crystal & space group & theory & result \\
\hline
Au2Cu2Sn3Bi & P3m1 & DFT (r2SCAN) & unit cell volume (Z = 1) 171.8 Å³; volume per atom 21.48 Å³ \\
B2NAs & P-4m2 & revTPSS & unit cell volume (Z = 1) 38.20 Å³; volume per atom 9.549 Å³ \\
Zr$_{5}$Tl & Cmmm & DFT (r2SCAN) & unit cell volume 274.4 Å³; number of atoms in the cell 12 \\
AgS$_{2}$ & Cc & DFT (PBEsol) & unit cell volume 494.2 Å³; number of atoms in the cell 24 \\
Cd$_{2}$Ge$_{2}$AsP$_{3}$ & C2 & PET-MAD-S 1.6 (machine-learned potential) & unit cell volume 370.2 Å³; number of formula units Z 2 \\
NaNCO & R-3 & DFT (r2SCAN) & unit cell volume (hexagonal axes, 72 atoms) 1281 Å³; volume per atom 17.79 Å³ \\
TaSe$_{2}$H & R3m & r2SCAN+D3(BJ) & unit cell volume (hexagonal axes, Z = 3) 202.2 Å³ \\
Zn2GaAl & C2/m & DFT (PBEsol) & unit cell volume 123.3 Å³; number of atoms in the cell 8; volume per atom 15.42 Å³ \\
LuAl & Pbcm & DFT (r2SCAN) & unit cell volume (Z = 8) 348.3 Å³; volume per atom 21.77 Å³ \\
HfMn3Zn8 & P3m1 & DFT (r2SCAN) & unit cell volume (Z = 1) 177.5 Å³ \\
Ba$_{2}$XeO$_{6}$ & P$\bar{3}$m1 & r2SCAN+rVV10 & unit cell volume (9 atoms) 131.4 Å³ \\
Nb5VC6 & P-3m1 & PET-OMat-S (machine-learned potential) & unit cell volume 132.5 Å³; number of formula units Z 1 \\
ordered Zn$_{0.25}$Cd$_{0.75}$Se & P$\bar{4}$3m & PBE+D3 & unit cell volume (8 atoms) 216.6 Å³ \\
Pr$_{2}$Fe$_{2}$Si$_{2}$C & C2/m & DFT (r2SCAN) & unit cell volume (Z = 2) 246.3 Å³ \\
Cd$_{2}$Be$_{4}$S$_{3}$Se$_{3}$ & P3m1 & vdW-DF3-opt2 & unit cell volume 230.0 Å³; number of formula units Z 1 \\
Mg$_{3}$TiVN$_{5}$ & P2$_{1}$ & DFT (r2SCAN) & unit cell volume (Z = 2) 243.2 Å³ \\
Cs2KBiCl6 & Fm-3m & r2SCAN+rVV10 & unit cell volume (Z = 4) 1407 Å³; volume per atom 35.18 Å³ \\
NaHgH$_{3}$ & Pm$\bar{3}$m & DFT (PBEsol) & unit cell volume 60.95 Å³; number of atoms in the cell 5 \\
Mo2NiRuP2 & P-62m & DFT (r2SCAN) & unit cell volume (18 atoms) 231.3 Å³ \\
K2Zn3N2Te & P6/mmm & MACE-MPA-0 (machine-learned potential) & unit cell volume 210.3 Å³; number of formula units Z 1 \\
V2(SO4)3 & R-3 & r2SCAN+U & unit cell volume (hexagonal axes) 1321 Å³; number of formula units Z 6 \\
Y3NiHfN5 & C2/m & DFT (r2SCAN) & unit cell volume (40 atoms) 510.0 Å³ \\
GaTi4N2S & P-6m2 & DFT (r2SCAN) & unit cell volume (Z = 1) 100.3 Å³ \\
Hf2ZrSnS8 & C2/m & r2SCAN+D3(BJ)-ATM+SOC & unit cell volume 550.7 Å³; number of atoms in the cell 24; volume per atom 22.95 Å³ \\
CdPbSSe & R3m & DFT (PBE) & unit cell volume (hexagonal axes, Z = 3) 305.5 Å³; volume per atom 25.46 Å³ \\
dolomite CaMg(CO$_{3}$)$_{2}$ & - & vdW-DF3-opt2 & unit cell volume (hexagonal axes, Z = 3) 319.5 Å³ \\
HfCo & Cmcm & DFT (r2SCAN) & unit cell volume (16 atoms) 253.3 Å³; volume per atom 15.83 Å³ \\
TeAsCl & C2/m & HSE06+D3 & unit cell volume 324.6 Å³; number of atoms in the cell 12 \\
CsWBr$_{6}$ & R$\bar{3}$ & r2SCAN+rVV10 & unit cell volume (hexagonal axes) 769.0 Å³; number of atoms in the cell 24 \\
LiNbFeGa & F$\bar{4}$3m & DFT (r2SCAN) & unit cell volume (16 atoms) 213.6 Å³; volume per atom 13.35 Å³ \\
Cd16PdTe15 & I-43m & DFT (r2SCAN) & unit cell volume 2224 Å³; number of formula units Z 2; volume per atom 34.75 Å³ \\
Lu$_{2}$TaNbSe$_{8}$ & C2 & DFT (PBEsol) & unit cell volume 557.7 Å³; number of formula units Z 2; volume per atom 23.24 Å³ \\